{"formula": "SnGeC4", "sg": "P3m1", "xc": "PET-MAD-S 1.6 (machine-learned potential)", "cell volume (6 atoms) [Å³]": 68.50}
{"formula": "Fe4MgMn4O24Sr7", "sg": "R3m, no. 160", "xc": "DFT-r2SCAN", "cell volume (hexagonal axes) [Å³]": 1322, "number of atoms in the cell": 120}